Calculated properties

Within r2SCAN+rVV10, HgIn2Te2 (P2_1/m) (remark: elastically unstable) is found to have an elastic constant (C11) of 78.3 GPa, an elastic constant (C12) of 17.2 GPa, an elastic constant (C13) of 29.9 GPa, an elastic constant (C22) of 61.3 GPa, an elastic constant (C23) of 30.1 GPa and an elastic constant (C33) of 65.0 GPa.
Within r2SCAN, Sc2Ag8Zn (C2/m) is found to have a width of hyperbolic range of 0.00 eV and a mean interband ε2 from 800 to 2500 nm of 34.